Simulation summary

We ran MS1 on Pb5SSeTe3 (space group R3m, #160) and found that its unit cell volume (hexagonal axes, 30 atoms) is 945.8 Å³. We ran SevenNet-l3i5 (machine-learned potential) on GdFeO3-type lanthanum titanium trioxide and found that its unit cell volume is 250.8 Å³ and its number of atoms in the cell is 20. When rubidium tellurite (space group P321, #150) is calculated with DFT-PBEsol, the unit cell volume (Z = 2) is 271.6 Å³. When LiNiSnO4 (space group Imma, #74) is calculated with hybrid DFT (HSE06), the unit cell volume is 305.5 Å³ and the number of atoms in the cell is 28. When Si4CGe3 (space group Pmm2) is calculated with DFT (r2SCAN), the unit cell volume (Z = 1) is 144.1 Å³ and the volume per atom is 18.02 Å³. When MgZnSe2 (space group P3m1, #156) is calculated with DFT-PBEsol, the unit cell volume is 97.02 Å³ and the number of atoms in the cell is 4. When Co2Ni2GeSi3 (space group Pm, #6) is calculated with WC, the unit cell volume is 96.49 Å³, the number of formula units Z is 1 and the volume per atom is 12.06 Å³. When Ag3Br4Cl (space group Cm, #8) is calculated with DFT (r2SCAN), the unit cell volume (16 atoms) is 436.1 Å³. When MoPtGe (space group P21/m, #11) is calculated with BEEF-vdW, the unit cell volume is 95.71 Å³ and the number of formula units Z is 2. When Gd2Ni12P7 (space group P-6, #174) is calculated with DFT (r2SCAN), the unit cell volume is 258.1 Å³ and the number of atoms in the cell is 21. When Ti3Mo3Si4 (space group Amm2, #38) is calculated with DFT-PBE, the unit cell volume is 296.0 Å³ and the number of atoms in the cell is 20. When TaWNb2Si4P4 (space group I4mm) is calculated with PET-MAD-S 1.6 (machine-learned potential), the unit cell volume (24 atoms) is 357.6 Å³. We ran MACE-MPA-0 (machine-learned potential) on Ca3Hf2Se7 (space group I4/mmm) and found that its unit cell volume (Z = 2) is 659.8 Å³. When Ga4Al2AsSb5 (space group C2, #5) is calculated with hybrid DFT (HSE06), the unit cell volume is 670.1 Å³, the number of atoms in the cell is 24 and the volume per atom is 27.92 Å³. When CSi3O8 (space group P3m1) is calculated with DFT-PBEsol, the unit cell volume (12 atoms) is 182.5 Å³. When Mn4O3 (space group I222, #23) is calculated with DFT (r2SCAN), the unit cell volume is 179.6 Å³ and the number of formula units Z is 2. When Co3Fe (space group Pm-3m, #221) is calculated with DFT-PBEsol, the unit cell volume is 42.55 Å³ and the number of atoms in the cell is 4. We ran rigid-ion Morse (force field) on MgZn2O3 (space group Cm, #8) and found that its unit cell volume (24 atoms) is 282.5 Å³. When Co2PdPt5 (space group I4/mmm, #139) is calculated with EAM (force field), the unit cell volume is 222.6 Å³ and the number of atoms in the cell is 16. We ran vdW-DF2 on Sc4HfCd (space group P4/mmm, #123) and found that its unit cell volume (Z = 1) is 144.8 Å³. We ran DFT (r2SCAN) on BeZnS2 (space group Cm) and found that its unit cell volume (8 atoms) is 135.9 Å³. When WNbC (space group P3m1) is calculated with WC, the unit cell volume (Z = 1) is 39.28 Å³. We ran r²SCAN+rVV10 on ZnPbGeO4 (space group Pmc21, #26) and found that its unit cell volume is 179.2 Å³ and its number of atoms in the cell is 14. When HgMgS2 (space group P3m1, #156) is calculated with DFT-PBEsol, the unit cell volume is 95.92 Å³, the number of formula units Z is 1 and the volume per atom is 23.98 Å³. We ran DFT (r2SCAN) on KAgAu2S2 (space group P-3m1, #164) and found that its unit cell volume (Z = 3) is 486.4 Å³. When Mg2STe (space group R3m) is calculated with AM05, the unit cell volume (hexagonal axes) is 341.4 Å³, the number of atoms in the cell is 12 and the volume per atom is 28.45 Å³. When bixbyite lanthanum sesquioxide is calculated with B3LYP, the unit cell volume is 1506 Å³, the number of atoms in the cell is 80 and the volume per atom is 18.82 Å³. We ran DFT-PBEsol on CdHgS2 (space group R3m, #160) and found that its unit cell volume (hexagonal axes, 12 atoms) is 301.2 Å³. When InAl3BP5 (space group Cm, #8) is calculated with MACE-MPA-0 (machine-learned potential), the unit cell volume is 396.2 Å³ and the number of formula units Z is 2. We ran r²SCAN+U on KSrNpO4 (space group I4mm, #107) and found that its unit cell volume is 243.2 Å³ and its number of atoms in the cell is 14. When Ta4CoNi (space group Cccm, #66) is calculated with PET-OMat-S (machine-learned potential), the unit cell volume (24 atoms) is 373.7 Å³ and the volume per atom is 15.57 Å³. When Ag2AlAsSe4 (space group I-4, #82) is calculated with r²SCAN+rVV10, the unit cell volume is 414.4 Å³ and the number of atoms in the cell is 16.